Simulation summary

formula & symmetry & functional & remark & result \\
\hline
CsCaBr₂Cl & Pnma & DFT (PBE) & - & unit cell volume 728.4 Å³; number of formula units Z 4 \\
K₂PdBr₄ & P4/mmm & DFT (PBE) & - & unit cell volume 251.9 Å³; number of formula units Z 1; volume per atom 35.99 Å³ \\
Na2VMoO6 & P1 & r²SCAN+U & - & unit cell volume (Z = 1) 111.1 Å³; volume per atom 11.11 Å³ \\
Cd₅HgSe₂Te₄ & P3m1 & Stillinger-Weber (force field) & - & unit cell volume 381.0 Å³; number of atoms in the cell 12 \\
CsRbSnI₆ & F4̄3m & DFT (PBEsol) & - & unit cell volume (36 atoms) 1525 Å³ \\
La6FeBi2 & P-62m & HSE06 hybrid DFT & doubtful & unit cell volume 307.1 Å³; number of formula units Z 1 \\
K₂SnSeTe & P2₁/m & r²SCAN+rVV10 & - & unit cell volume (Z = 2) 382.5 Å³ \\
Bi5Nb2O12 & C2/m & r2SCAN meta-GGA & - & unit cell volume 568.1 Å³; number of formula units Z 2; volume per atom 14.95 Å³ \\
Ga3AlPBi3 & Cm & DFT (PBE) & - & unit cell volume (Z = 2) 477.9 Å³; volume per atom 29.87 Å³ \\
MgAs₂O₅ & Cmcm & PW91 & - & unit cell volume (32 atoms) 403.6 Å³ \\
Cr₂P & P6̄2m & r2SCAN meta-GGA & - & unit cell volume (Z = 3) 118.7 Å³ \\
Cd₂Al₂O₅ & Ima2 & r2SCAN meta-GGA & - & unit cell volume 398.5 Å³; number of atoms in the cell 36; volume per atom 11.07 Å³ \\
GaAl₂P₃ & Imm2 & GFN1-xTB (tight binding) & - & unit cell volume 260.8 Å³; number of formula units Z 2 \\
SrCa3O4 & C2/m & r2SCAN meta-GGA & - & unit cell volume 234.1 Å³; number of formula units Z 2 \\
MgCdTe₂ & P3m1 & PET-OMat-S+D3(BJ) (machine-learned potential) & - & unit cell volume 135.4 Å³; number of formula units Z 1; volume per atom 33.86 Å³ \\
hexagonal Laves phase LaOs₂ & - & PET-MAD (a learned potential that was trained on r²SCAN), at its own relaxed structure and not DFT's & - & unit cell volume (12 atoms) 228.4 Å³ \\
Mg63Zn8GeN48 & P3 & r2SCAN meta-GGA & - & unit cell volume 1490 Å³; number of formula units Z 1 \\
PdTeSe2 & P2/c & r2SCAN meta-GGA & - & unit cell volume 194.8 Å³; number of formula units Z 2 \\
CdSiSbAs & I212121 & r2SCAN meta-GGA & - & unit cell volume 433.5 Å³; number of atoms in the cell 16; volume per atom 27.09 Å³ \\
ScMo₅ & P4/mmm & HSE06 hybrid DFT & - & unit cell volume (Z = 1) 97.56 Å³; volume per atom 16.26 Å³ \\
GeSiC & C2/m & DFT (PBE) & - & unit cell volume (Z = 4) 176.0 Å³ \\
Y₃CuSe₆ & P1̄ & N12 & - & unit cell volume 242.5 Å³; number of formula units Z 1 \\
NaCu6Se2 & P4/mmm & r²SCAN+rVV10 & - & unit cell volume 139.6 Å³; number of formula units Z 1 \\
Ga₂S₂Se & P3̄m1 & rVV10 & - & unit cell volume 117.4 Å³; number of atoms in the cell 5 \\
LiBeMoO₃ & Pc & r²SCAN+U & - & unit cell volume 106.7 Å³; number of atoms in the cell 12 \\
ZrO₂ & Pnma & r2SCAN meta-GGA & - & unit cell volume 143.3 Å³; number of atoms in the cell 12; volume per atom 11.94 Å³ \\
Heusler Ni₂TiSn & - & r²SCANh & - & unit cell volume 221.1 Å³; number of atoms in the cell 16 \\
BaPtSi & P2₁3 & DFT (PBE) & - & unit cell volume 303.8 Å³; number of atoms in the cell 12 \\
NbSiC₂ & P6₃mc & DFT (PBEsol) & - & unit cell volume 97.03 Å³; number of atoms in the cell 8; volume per atom 12.13 Å³ \\
CsTaS₃ & P6₃mc & r2SCAN meta-GGA & - & unit cell volume 287.7 Å³; number of formula units Z 2; volume per atom 28.77 Å³ \\
H & P63/mmc & DFT-LDA & - & unit cell volume 28.81 Å³; number of atoms in the cell 4 \\
Hf₃Se₂ & P6₃/mmc & r²SCAN+rVV10 & - & unit cell volume 200.4 Å³; number of formula units Z 2 \\